Task: estimate the r2SCAN+U+rVV10 result for the indium vanadium chloride In2V3Cl8 in No. 12.
Answer: antiferromagnetic ordering temperature 18 K, T_ord (mean field) 69 K, Weiss constant θ -93 K, bandwidth of the spin-wave dispersion 13 meV and speed of the fastest magnons 5.5 km s⁻¹

Q: What does r2SCAN+U+rVV10 give for Tl3MnIn3Br8 in R-3m?
A: The antiferromagnetic ordering temperature is 0.33 K, the T_ord (mean field) is 0.97 K and the Weiss constant θ is -2.9 K.

Task: estimate the r2SCAN+U result for Ba2CoWO6 in Fm-3m.
Answer: antiferromagnetic ordering temperature 21 K, T_ord (mean field) 28 K, Weiss constant θ -28 K and bandwidth of the spin-wave dispersion 4.9 meV
As measured, it has a Néel temperature of 17 K (B-site ordered perovskite).

Q: What does r2SCAN+U+rVV10 give for MnGe2F6 in No. 15?
A: The antiferromagnetic ordering temperature is 1.5 K, the T_ord (mean field) is 2.5 K, the Weiss constant θ is -3.1 K, the bandwidth of the spin-wave dispersion is 0.27 meV, the speed of the fastest magnons is 0.13 km s⁻¹ and the slowest magnon speed is 0.08 km s⁻¹.

Task: estimate the r2SCAN+U result for the manganese platinum titanium oxide MnPtTiO6 in No. 163.
Answer: antiferromagnetic ordering temperature 22 K, T_ord (mean field) 30 K, Weiss constant θ -42 K, bandwidth of the spin-wave dispersion 6.2 meV, speed of the fastest magnons 4.1 km s⁻¹ and slowest magnon speed 2.1 km s⁻¹

Q: What does r2SCAN+U+rVV10 give for VF3·3H2O in No. 160?
A: The antiferromagnetic ordering temperature is 0.94 K, the T_ord (mean field) is 1.3 K, the Weiss constant θ is -1.4 K, the bandwidth of the spin-wave dispersion is 0.35 meV, the speed of the fastest magnons is 0.16 km s⁻¹ and the slowest magnon speed is 0.13 km s⁻¹.

Q: What does r2SCAN+U give for Mn3(AsO4)(OH)4 in No. 62?
A: The antiferromagnetic ordering temperature is 33 K, the T_ord (mean field) is 55 K, the Weiss constant θ is -15 K, the bandwidth of the spin-wave dispersion is 9.1 meV, the speed of the fastest magnons is 1.9 km s⁻¹ and the slowest magnon speed is 0.94 km s⁻¹.

Task: estimate the r2SCAN result for PaVO4F in No. 12.
Answer: antiferromagnetic ordering temperature 24 K, T_ord (mean field) 32 K, Weiss constant θ 0.97 K, bandwidth of the spin-wave dispersion 23 meV, speed of the fastest magnons 6.9 km s⁻¹ and slowest magnon speed 3.3 km s⁻¹

Task: estimate the r2SCAN+U result for the nickel cobalt fluoride NiCo2F6 in No. 136.
Answer: antiferromagnetic ordering temperature 39 K, T_ord (mean field) 55 K, Weiss constant θ -58 K, bandwidth of the spin-wave dispersion 16 meV, speed of the fastest magnons 3.0 km s⁻¹ and slowest magnon speed 1.8 km s⁻¹

Q: What does r2SCAN give for Mg2ScTi3S8 in R-3m?
A: The antiferromagnetic ordering temperature is 93 K and the bandwidth of the spin-wave dispersion is 140 meV.

Task: estimate the r2SCAN+U result for FeGeF6 in No. 2.
Answer: antiferromagnetic ordering temperature 2.2 K, T_ord (mean field) 4.1 K, Weiss constant θ -6.1 K, bandwidth of the spin-wave dispersion 0.69 meV and speed of the fastest magnons 0.42 km s⁻¹

Q: What does r2SCAN+U give for FeMoO4Cl in No. 129?
A: The antiferromagnetic ordering temperature is 46 K, the T_ord (mean field) is 86 K, the Weiss constant θ is -99 K, the bandwidth of the spin-wave dispersion is 9.3 meV, the speed of the fastest magnons is 6.1 km s⁻¹ and the slowest magnon speed is 2.5 km s⁻¹.
Experimentally, FeMoO4Cl (P4/nmm) has a Néel temperature of 69.2 K (tetragonal layered, 3D ordering, Mössbauer spectroscopy).

Q: What does r2SCAN give for Gd5O4(SeO3)2Cl3 in No. 12?
A: The antiferromagnetic ordering temperature is 3.2 K, the T_ord (mean field) is 10 K, the Weiss constant θ is -16 K, the bandwidth of the spin-wave dispersion is 0.80 meV and the speed of the fastest magnons is 0.10 km s⁻¹.

Q: What does r2SCAN give for the rubidium gold fluoride Rb2AuF6 in No. 12?
A: The antiferromagnetic ordering temperature is 2.9 K, the T_ord (mean field) is 6.2 K, the Weiss constant θ is -7.1 K, the bandwidth of the spin-wave dispersion is 3.5 meV, the speed of the fastest magnons is 2.8 km s⁻¹ and the slowest magnon speed is 0.17 km s⁻¹.

Q: What does r2SCAN give for the La-Sc-Zn compound LaSc3Zn2 in No. 123 (remark: With all its spins parallel, the crystal lies 16 meV per spin above this order in r2SCAN, which is far less than in the model. So its spins don't follow the model, and none of these values can be relied on)?
A: The antiferromagnetic ordering temperature is 193 K, the T_ord (mean field) is 245 K, the Weiss constant θ is -82 K, the bandwidth of the spin-wave dispersion is 358 meV and the speed of the fastest magnons is 92 km s⁻¹.